- monoclinic tantalum triselenide (001)/rhombohedral calcium stannate (0001) interface: r²SCAN+rVV10 shortest distance across 2.92 Å, interface dipole 1.20 eV
- Sr2Pd [C2/m, no. 12]: r²SCAN+rVV10 volume 35.6 Å³ per atom
- CaCu3Cr2Sb2O12 [Pn-3, no. 201]: r²SCAN+U shear modulus 112 GPa, Young's modulus 285 GPa, Poisson ratio 0.27, density 6.17 g/cm³, hydrostatic bulk modulus 210 GPa, universal anisotropy index 0.12
- CsRbInBr3 [Cmmm, no. 65]: r²SCAN+rVV10 shifted to the HSE06 gap refractive index at long wavelengths 2.02, electronic permittivity 4.09, refractive index at 589 nm 1.99, birefringence at long wavelengths 0.184, birefringence at 589 nm 0.254, onset of direct absorption at 1 per μm 1.42 eV